Calculated properties

## CoB (cobalt monoboride) (No. 62), +3% shear, axes [001] and [010]
r2SCAN meta-GGA results
softest optical mode frequency at q = 0 (negative if unstable): 195.6 1/cm

## AuCuLa (No. 187)
r2SCAN meta-GGA results
modulus of rigidity: 18.8 GPa
elastic modulus: 52.4 GPa
Poisson ratio (ν): 0.39
crystal density: 9.79 g/cc
modulus of hydrostatic compression: 77.7 GPa
universal anisotropy index (5G_V/GR + KV/KR − 6): 0.59

## CaAgSb (Pnma)
r2SCAN meta-GGA results
bulk modulus: 56 GPa

## Ba(SCN)2 (barium thiocyanate) (No. 15)
r2SCAN meta-GGA results
elastic stiffness C46: 1.6 GPa

## PdLi2O3 (No. 12)
r2SCAN meta-GGA results
static εr: 17.4

## Li2CrOsO6 (P21/c)
r2SCAN meta-GGA results
magnetization M: 0.00 μB/atom

## Fe2Cu3Ge (P63/mmc)
r2SCAN meta-GGA results
reflectivity R(λ = 589 nm): 61.12 %
refractive index n (λ = 589 nm): 2.268
refractive index n (λ = 193 nm): 1.441
193 nm extinction coefficient: 1.932

## spinel magnesium indate
r2SCAN meta-GGA results
static εr: 8.9

## ReLiO3 (No. 161)
r2SCAN meta-GGA results
absolute value of the nuclear quadrupole coupling constant of rhenium: 291 MHz
highest NQR transition frequency for Re: 80.5 MHz
principal EFG component Vzz at the O site: 5.43 ×10²¹ V/m²
EFG asymmetry parameter η at the O site: 0.22
absolute value of the nuclear quadrupole coupling constant of oxygen: 3.36 MHz
highest NQR transition frequency for O: 1.00 MHz

## AgBi2Se3F (P21/m)
r2SCAN meta-GGA results
elastic stiffness C46: -2.9 GPa

## Ba2SrAs2O8 (No. 166)
r2SCAN meta-GGA results
mean Ba Bader volume: 22.1 Å³
mean Sr Bader volume: 17.8 Å³
mean As Bader volume: 7.6 Å³
mean O Bader volume: 15.2 Å³

## PtMg2Si2 (No. 127)
r2SCAN meta-GGA results
resistivity–mean free path product along the worst axis: 38.7 ×10⁻¹⁶ Ω m²

## (110)-oriented Sn3SbAs2 surface (No. 139)
r2SCAN+rVV10 results
work function φ: 4.29 eV

## IrO2 (iridium(IV) oxide) (No. 136), Se dopant on an Ir site, Se doping level: 25%
DFT (PBEsol) results
average DOS within approximately ±0.4 eV of the Fermi level: 0.456 states/eV per atom

## V3Ti2Li3O10 (No. 2)
r2SCAN+U results
bulk modulus: 98 GPa

## UNI, nanosheet
DFT (PBEsol) results
length of lattice vector a: 3.847 angstrom
average nearest-neighbor distance: 2.598 angstrom
thickness excluding van der Waals radii: 6.098 angstrom

## C10H2I2O2S2 (P21/c)
r2SCAN+rVV10 results
principal EFG component Vzz at the I site: 120 ×10²¹ V/m²
EFG asymmetry parameter η at the I site: 0.11
absolute value of the nuclear quadrupole coupling constant of iodine: 1996 MHz
highest NQR transition frequency for I: 597 MHz

## NiZr5Sb3 (No. 193)
r2SCAN meta-GGA results
remark: without LO-TO splitting
highest phonon wavenumber at q = 0 (without LO–TO splitting): 269 1/cm

## Mn2Tb (No. 63)
r2SCAN meta-GGA results
elastic stiffness C44: 35.0 GPa
elastic stiffness C55: 41.3 GPa
elastic stiffness C66: 37.2 GPa

## cubic SrN2O6 (100)/cubic KF (100) heterostructure
r2SCAN+rVV10 with HSE06 band edges results
valence band offset ΔEv (positive if lower in KF): -1.94 eV
conduction band offset ΔEc (positive if lower in KF): -4.55 eV

## Ag2CdSiO4 (I-4), electrons
r2SCAN+SOC results
remark: The undoped crystal's own electrons and holes change the coefficient by 10 μV/K or more up to 10¹⁹ per cm³ at 600 K and up to 10¹⁹ at 900 K, and the second set's often at heavier doping and lower temperature too. Those values hang on the gap, and on giving electrons and holes the same relaxation time. r2SCAN usually makes a gap too narrow. HSE06 gives these bands a gap of 1.24 eV
900 K Seebeck coefficient when doped to 1e+18 carriers per cubic centimeter: -149 μV/K
900 K Seebeck coefficient when doped to 1e+19 carriers per cubic centimeter: -170 μV/K
900 K Seebeck coefficient when doped to 1e+20 carriers per cubic centimeter: -130 μV/K

## WZnO3F2 (No. 63), Al dopant on a Zn site
r2SCAN with HSE06 band edges results
remark: further charges may be stable
zero-phonon line energy E_ZPL for capture of a hole by the defect with charge 0: 4.48 eV
relaxation energy for hole capture in charge state 0: 0.83 eV
average phonon energy for hole capture in charge state 0: 92 meV
classical NMP hole-capture barrier (initial charge state 0): 4.04 eV
luminescence band maximum for radiative capture of a hole by the defect with charge 0: 3.65 eV
luminescence band width at 300 K for capture of a hole by the defect with charge 0: 0.67 eV

## C13H12N4O2 (No. 2)
r2SCAN+rVV10 results
energy above the hull (EAH): 241 meV/atom
cohesive energy: 5.05 eV per atom
crystal density: 1.50 g/cc

## Pd2RuLa4 (No. 12)
r2SCAN meta-GGA results
average Bader charge of La: 1.16 e
average Bader charge of Ru: -1.70 e
average Bader charge of Pd: -1.48 e